First-principles data

VSnSb (space group Fmmm) by DFT-r2SCAN -> occupation n_3d per V atom 4.0, V 3d-band center vs. EF (occupied states) -1.91 eV, occupation n_5s per Sn atom 1.5, Sn 5s-band center vs. EF (occupied states) -7.32 eV, occupation n_5p per Sn atom 2.7, Sn 5p-band center vs. EF (occupied states) -3.41 eV
Ga₈Co₄Sc (space group I4/mmm) by DFT-r2SCAN -> occupation n_4p per Ga atom 2.3, Ga 4p-band center vs. EF (occupied states) -4.37 eV
Au₂CuPd₃ (space group Cmmm) by DFT-r2SCAN -> occupation n_4d per Pd atom 9.4, Pd 4d-band center vs. EF (occupied states) -2.19 eV, occupation n_3d per Cu atom 9.8, Cu 3d-band center vs. EF (occupied states) -1.97 eV, occupation n_5d per Au atom 9.7, Au 5d-band center vs. EF (occupied states) -4.12 eV
InZnBa (space group P6₃/mmc) by DFT-r2SCAN -> occupation n_5p per Ba atom 6.0, Ba 5p-band center vs. EF (occupied states) -13.89 eV, occupation n_3d per Zn atom 10, Zn 3d-band center vs. EF (occupied states) -7.32 eV, occupation n_5s per In atom 1.6, In 5s-band center vs. EF (occupied states) -5.22 eV
RbKHI3 (space group Cmcm) by r²SCAN+rVV10 -> occupation n_4p per Rb atom 6.0, VBM-referenced center of mass of the occupied Rb 4p partial DOS -9.88 eV, occupation n_3p per K atom 6.0, VBM-referenced center of mass of the occupied K 3p partial DOS -12.57 eV, occupation n_1s per H atom 0.7, VBM-referenced center of mass of the occupied H 1s partial DOS -4.74 eV
Zr₄GeN₂ (space group Cmcm) by DFT-r2SCAN -> occupation n_2p per N atom 4.1, N 2p-band center vs. EF (occupied states) -5.03 eV
TcK₂I₄Br₂ (space group C2/m) by r²SCAN+rVV10 -> occupation n_3p per K atom 6.0, VBM-referenced center of mass of the occupied K 3p partial DOS -13.13 eV, occupation n_4d per Tc atom 5.5, VBM-referenced center of mass of the occupied Tc 4d partial DOS -2.96 eV, occupation n_5p per I atom 5.4, VBM-referenced center of mass of the occupied I 5p partial DOS -1.69 eV
Ga₂Cu₂ZrY (space group P-6m2) by DFT-r2SCAN -> occupation n_4d per Y atom 2.0, Y 4d-band center vs. EF (occupied states) -2.11 eV, occupation n_4d per Zr atom 3.2, Zr 4d-band center vs. EF (occupied states) -2.18 eV, occupation n_3d per Cu atom 9.6, Cu 3d-band center vs. EF (occupied states) -3.36 eV
CuUAs₂ (space group P4/nmm) by DFT-r2SCAN -> occupation n_6d per U atom 2.7, occupation n_5f per U atom 3.0, U 5f-band center vs. EF (occupied states) -0.92 eV, occupation n_3d per Cu atom 9.7, Cu 3d-band center vs. EF (occupied states) -3.60 eV, occupation n_4s per As atom 1.5
RhLuF₇ (space group P2₁) by DFT-r2SCAN -> occupation n_5d per Lu atom 0.9, VBM-referenced center of mass of the occupied Lu 5d partial DOS -4.26 eV, occupation n_4f per Lu atom 14, VBM-referenced center of mass of the occupied Lu 4f partial DOS -1.89 eV, occupation n_4d per Rh atom 6.6, VBM-referenced center of mass of the occupied Rh 4d partial DOS -3.25 eV
PtFeSr₂O₆ (space group P2₁/c) by r²SCAN+U -> occupation n_3d per Fe atom 5.7, Fe 3d-band center vs. EF (occupied states) -5.99 eV, occupation n_5d per Pt atom 7.3, Pt 5d-band center vs. EF (occupied states) -4.63 eV, occupation n_2p per O atom 5.1, O 2p-band center vs. EF (occupied states) -2.87 eV
InCu₃La₃ (space group Cmcm) by DFT-r2SCAN -> occupation n_5d per La atom 2.3, La 5d-band center vs. EF (occupied states) -1.77 eV, occupation n_4f per La atom 0.1, La 4f-band center vs. EF (occupied states) -1.43 eV, occupation n_3d per Cu atom 9.7, Cu 3d-band center vs. EF (occupied states) -3.18 eV
SnAl₂Au₂ (space group P6₃/mmc) by DFT-r2SCAN -> occupation n_5p per Sn atom 2.8, Sn 5p-band center vs. EF (occupied states) -3.55 eV
SnAlY₂ (space group P2₁/m) by DFT-r2SCAN -> occupation n_4d per Y atom 2.0, Y 4d-band center vs. EF (occupied states) -1.57 eV, occupation n_3p per Al atom 2.4, Al 3p-band center vs. EF (occupied states) -1.95 eV, occupation n_5s per Sn atom 1.3, Sn 5s-band center vs. EF (occupied states) -7.70 eV
Sn₃Ga₃Au₄ (space group P3m1) by DFT-r2SCAN -> occupation n_5d per Au atom 9.5, Au 5d-band center vs. EF (occupied states) -5.47 eV, occupation n_4s per Ga atom 1.4, Ga 4s-band center vs. EF (occupied states) -6.12 eV, occupation n_4p per Ga atom 2.0, Ga 4p-band center vs. EF (occupied states) -3.99 eV
V₄Bi₃LaO₁₆ (space group C222) by DFT-r2SCAN -> occupation n_6p per Bi atom 1.1, VBM-referenced center of mass of the occupied Bi 6p partial DOS -3.98 eV, occupation n_3d per V atom 2.9, VBM-referenced center of mass of the occupied V 3d partial DOS -3.18 eV, occupation n_2p per O atom 4.8, VBM-referenced center of mass of the occupied O 2p partial DOS -2.23 eV
Ru₂Ca₂Ge₂C (space group C2/m) by DFT-r2SCAN -> occupation n_2p per C atom 3.2, C 2p-band center vs. EF (occupied states) -4.24 eV
In₄HgBr₄ (space group C2/m) by r²SCAN+rVV10 -> occupation n_5d per Hg atom 9.9, VBM-referenced center of mass of the occupied Hg 5d partial DOS -6.36 eV, occupation n_5s per In atom 1.8, VBM-referenced center of mass of the occupied In 5s partial DOS -3.20 eV, occupation n_5p per In atom 1.1, occupation n_4p per Br atom 5.3
Ga₂GeO₄ (space group Ama2) by DFT-r2SCAN -> occupation n_4s per Ga atom 0.5, VBM-referenced center of mass of the occupied Ga 4s partial DOS -6.50 eV, occupation n_4p per Ga atom 0.8, VBM-referenced center of mass of the occupied Ga 4p partial DOS -4.09 eV, occupation n_4s per Ge atom 1.5, VBM-referenced center of mass of the occupied Ge 4s partial DOS -4.34 eV
Zn₂Pt₂Ti (space group C2/m) by DFT-r2SCAN -> occupation n_3d per Ti atom 3.0, Ti 3d-band center vs. EF (occupied states) -2.85 eV, occupation n_5d per Pt atom 9.1, Pt 5d-band center vs. EF (occupied states) -4.11 eV, occupation n_3d per Zn atom 10, Zn 3d-band center vs. EF (occupied states) -7.94 eV
CuSrBaTe₃ (space group Cmcm) by r²SCAN+rVV10 -> occupation n_5p per Te atom 5.1, Te 5p-band center vs. EF (occupied states) -1.80 eV
CoIn3 (space group P42/mnm) by DFT-r2SCAN -> occupation n_3d per Co atom 8.1, Co 3d-band center vs. EF (occupied states) -1.65 eV, occupation n_5s per In atom 1.1, In 5s-band center vs. EF (occupied states) -5.76 eV, occupation n_5p per In atom 2.0, In 5p-band center vs. EF (occupied states) -3.80 eV
Ag₂Te (space group P42₁2) by r²SCAN+rVV10 -> occupation n_4d per Ag atom 9.9, Ag 4d-band center vs. EF (occupied states) -4.47 eV, occupation n_5s per Te atom 1.9, Te 5s-band center vs. EF (occupied states) -11.34 eV, occupation n_5p per Te atom 4.6, Te 5p-band center vs. EF (occupied states) -2.74 eV
Cu₄YSi₂ (space group Cmmm) by DFT-r2SCAN -> occupation n_4d per Y atom 2.3, Y 4d-band center vs. EF (occupied states) -2.84 eV, occupation n_3d per Cu atom 9.7, Cu 3d-band center vs. EF (occupied states) -3.51 eV, occupation n_3p per Si atom 3.3, Si 3p-band center vs. EF (occupied states) -3.87 eV
In₄Ag₄Ba (space group P4₂/nmc) by DFT-r2SCAN -> occupation n_5p per Ba atom 6.0, Ba 5p-band center vs. EF (occupied states) -14.14 eV, occupation n_4d per Ag atom 9.8, Ag 4d-band center vs. EF (occupied states) -5.16 eV, occupation n_5s per In atom 1.3, In 5s-band center vs. EF (occupied states) -5.57 eV
In₂₁Pd₁₀Sm₄ (space group C2/m) by DFT-r2SCAN -> occupation n_5p per In atom 2.0, In 5p-band center vs. EF (occupied states) -3.26 eV
FeMnCr₂ (space group Pmmm) by DFT-r2SCAN -> occupation n_3d per Cr atom 5.1, Cr 3d-band center vs. EF (occupied states) -2.64 eV, occupation n_3d per Mn atom 5.7, Mn 3d-band center vs. EF (occupied states) -3.08 eV, occupation n_3d per Fe atom 6.9, Fe 3d-band center vs. EF (occupied states) -2.11 eV
GaSc₄Te₂Se (space group P2/m) by DFT-r2SCAN -> occupation n_5s per Te atom 1.7, Te 5s-band center vs. EF (occupied states) -12.39 eV, occupation n_5p per Te atom 4.7, Te 5p-band center vs. EF (occupied states) -3.99 eV, occupation n_4p per Se atom 4.8, Se 4p-band center vs. EF (occupied states) -4.90 eV
GaZn₂ (space group Pnma) by DFT-r2SCAN -> occupation n_3d per Zn atom 10, Zn 3d-band center vs. EF (occupied states) -7.90 eV, occupation n_4s per Ga atom 1.6, Ga 4s-band center vs. EF (occupied states) -6.45 eV, occupation n_4p per Ga atom 3.0, Ga 4p-band center vs. EF (occupied states) -3.69 eV
AgPSe2 (space group P212121) by r²SCAN+rVV10 -> occupation n_4d per Ag atom 9.9, VBM-referenced center of mass of the occupied Ag 4d partial DOS -3.52 eV, occupation n_3p per P atom 3.0, occupation n_4p per Se atom 4.4, VBM-referenced center of mass of the occupied Se 4p partial DOS -3.29 eV
Ga₅U₃ (space group Cmcm) by DFT-r2SCAN -> occupation n_4p per Ga atom 1.9, Ga 4p-band center vs. EF (occupied states) -2.42 eV
YScAg (space group I4mm) by DFT-r2SCAN -> occupation n_4d per Y atom 2.2, Y 4d-band center vs. EF (occupied states) -1.27 eV, occupation n_3d per Sc atom 1.8, Sc 3d-band center vs. EF (occupied states) -1.11 eV, occupation n_4d per Ag atom 9.7, Ag 4d-band center vs. EF (occupied states) -5.20 eV